At the r2SCAN level, Bi1 C2 Hf4 P1 (space group P-6m2) shows an electrons per atom (filled shells, Hf 5d) of 3.0, an electrons per atom (filled shells, C 2p) of 3.4, a band centre from the Fermi level (filled shells, C 2p) of -3.65 eV, an electrons per atom (filled shells, Bi 6s) of 1.7, a band centre from the Fermi level (filled shells, Bi 6s) of -11.87 eV and an electrons per atom (filled shells, Bi 6p) of 3.4.
According to r2SCAN, barium azide (space group P21/m) has a hole mass (along a) of 2.4 m_e and a hole mass (along b) of 7.0 m_e.
According to r²SCAN with HSE06 band edges, H_{i} in As1 In1 Li4 O6 (space group C2) has a zero phonon line (hole capture at charge -1) of 3.35 eV, a relaxation energy (hole capture at charge -1) of 1.39 eV, a mean phonon energy (hole capture at charge -1) of 65 meV, a lower bound on the Huang Rhys factor (hole capture at charge -1) of 21.4, a classical barrier to nonradiative capture (hole capture at charge -1) of 0.69 eV and an emission peak if radiative (hole capture at charge -1) of 1.96 eV.
According to r2SCAN, Co2 Cu1 Ir1 Zr8(110) (space group C222) (terminated by Zr over Zr2CoIr and, on the other side, terminated by Zr over Zr2CoCu) has a mean surface energy of 1.92 J/m² and a mean tensile surface stress averaged over directions of 1.5 N/m.